Computed values

Within r²SCAN+rVV10 with HSE06 band edges, a hydrogen interstitial in α-molybdenum(VI) oxide (Pnma) (reservoirs: phases into which the host would decompose) (remark: further charges may be stable) is found to have a formation energy in the +1 charge state with the Fermi level at the valence band maximum of -1.65 eV and a formation energy in the 0 charge state with the Fermi level at the valence band maximum of 0.48 eV.
Within r2SCAN, C₆H₄Br₂ (P2₁/c) is found to have a band gap Eg neglecting spin-orbit coupling (r2SCAN) of 3.97 eV.
Within r²SCAN with hybrid band edges, the Y₀.₈Si₀.₂O₁.₆/1L-MoSe₂ heterojunction (remark: a learned potential made the glass; this method failed its lab check) is found to have a conduction band offset (Y₀.₈Si₀.₂O₁.₆ minus MoSe₂) of 2.972 eV and a valence band offset (barrier for holes from MoSe₂ into Y₀.₈Si₀.₂O₁.₆) of 1.50 eV.
Within HSE06, a substitutional gadolinium impurity at the cadmium site in AsCdGaS (R3m) (remark: 4f levels left out) is found to have a donor level (+/0) above Ev of 1.39 eV and a donor ionization energy (+/0) of 0.00 eV.
Ga₅Ti₄V (P4/mmm) was studied in r2SCAN, where its net spin moment equals 0.00 μ_B/atom.
Within r2SCAN, the CoIrNiRh(112̄0) surface (R3m) (5.3-Å-thick slab) (remark: doubtful) is found to have a surface energy σ of 2.55 J m-2.
Al₅Mg₂Y (I4/mmm) was studied in r2SCAN, where its modulus of rigidity equals 44.4 GPa, its E-modulus equals 110 GPa, its Poisson's ratio (μ) equals 0.23, its density ρ equals 2.96 g cm⁻³, its bulk modulus equals 68.6 GPa and its elastic anisotropy index Aᵁ equals 0.55.
the ordered ScIn₀.₂₅Al₀.₇₅(110) surface (Pmma) (top layer Sc₂InAl, then Sc₂Al₂) was studied in r2SCAN, where its work function φ equals 3.63 eV.
Within r2SCAN, LaSi₃ (P6₃/mmc) is found to have a R at λ = 450 nm of 59 %, a R at λ = 550 nm of 64 %, a R at λ = 633 nm of 63 % and a R at λ = 650 nm of 62 %.
orthorhombic lanthanum yttrium oxide (001) with a cubic FeNi₃(110) overlayer was studied in r²SCAN+rVV10 with HSE06 band edges (remark: this method failed a lab check: a barrier's change between two metals on one substrate), where its Schottky barrier height for electrons equals 2.84 eV and its Schottky barrier height for holes equals 3.52 eV.
Within r2SCAN, AsCeMnO (P4/nmm) is found to have a ⟨q_Bader⟩(Ce) of 2.00 e, a ⟨q_Bader⟩(Mn) of 0.74 e, a ⟨q_Bader⟩(As) of -1.42 e and a ⟨q_Bader⟩(O) of -1.33 e.
Within r²SCAN+rVV10, a substitutional selenium impurity at the sulfur site in BrLuS (Pmmn) (1 out of 8) is found to have a substitutional energy of 0.61 eV.
yttrium(III) selenide (R3̄) was studied in r2SCAN, where its mean atomic volume equals 29.8 A^3/atom.
Within r2SCAN, LaRhSi₂ (P2₁/m) is found to have a ⟨q_Bader⟩(La) of 1.46 e, a ⟨q_Bader⟩(Rh) of -1.15 e and a ⟨q_Bader⟩(Si) of -0.15 e.
Mn₃Ni₃S₈ (R3̄m) was studied in r2SCAN, where its bulk modulus equals 74 GPa.
Within PET-MAD-S 1.6 (machine-learned potential), CNSi₂Zr₄ (P3̄m1) is found to have a lowest zone-center optical phonon frequency (negative if imaginary) of 85.32 1/cm.